DFT-r2SCAN gives Rh2CoCaB2 (Cmmm) a net moment of 0.00 μB/formula unit.
WC gives FeCaSrGeO6 (P4/nmm) (remark: another spin order may be lower) a magnetic moment of 3.64 μB/formula unit.
DFT-r2SCAN predicts that Ruddlesden-Popper Fe3Sr4O10 (remark: the magnetic order is undecided) has a magnetic moment per formula unit of 11.72 μB.
DFT-r2SCAN gives AlCu6Ni10W (Pmm2) (remark: the magnetic order is undecided) a magnetic moment of 1.55 μB/formula unit.
r2SCAN+rVV10 gives Sr2CoO4 (I4/mmm) (remark: the magnetic order is undecided) a net moment of 2.02 μB/formula unit.
DFT-HSE06 gives Na5Cd2InZr2O10 (C2) a magnetic moment of 0.00 μB per formula unit.
r2SCAN+U+rVV10 gives CoNi2NaO6 (Cm) a net moment per formula unit of 0.00 μB.
DFT-PBEsol predicts that Co2PdNi6 (C2/m) (remark: another spin order may be lower) has a net magnetic moment of 7.69 μB per formula unit.
DFT-r2SCAN gives Zr6GaN4 (Cmcm) a total spin moment of 0.00 μB/formula unit.
DFT-r2SCAN predicts that ReGaBi2O8 (Amm2) has a total spin moment per formula unit of 0.00 μB.
r2SCAN+rVV10 gives Hg2ZnS3 (Cmc21) a net moment per formula unit of 0.00 μB.
PBE+U gives Mn2Li2Si2O7 (Ama2) a net moment per formula unit of 0.00 μB.